Simulation summary

NiReNb10 (#139) / DFT (PBEsol) / minimum optical phonon frequency ω_min at the Γ point (imaginary modes negative): 71.78 cm^-1
PbBAsO5 (#144) / DFT (r2SCAN) / r.m.s. amplitude of thermal vibration of Pb along the c-axis at T = 298 K: 0.099 Å / rms displacement of Pb perpendicular to c at 298 K: 0.109 Å / r.m.s. amplitude of thermal vibration of B along the c-axis at T = 298 K: 0.075 Å / rms displacement of B perpendicular to c at 298 K: 0.086 Å / r.m.s. amplitude of thermal vibration of As along the c-axis at T = 298 K: 0.070 Å / rms displacement of As perpendicular to c at 298 K: 0.084 Å
AlMn6Ge (#123) / DFT (PBEsol) / resistivity at room temperature with current parallel to a: 73 uOhm cm / electrical resistivity along the b axis at room temperature: 55 uOhm cm / electrical resistivity along the c axis at room temperature: 150 uOhm cm
Ga3In8Pd2Ni26MgN8 (#6) / DFT (r2SCAN) / E_f: -0.1 eV/atom